DFT results

Task: estimate the PBE result for CeCu2Al7 (space group Amm2).
Answer: unit cell volume 348.0 Å³ and number of formula units Z 2

Q: What does r²SCAN give for MgZnS2 (space group Pna21)?
A: The unit cell volume is 337.9 Å³ and the number of formula units Z is 4.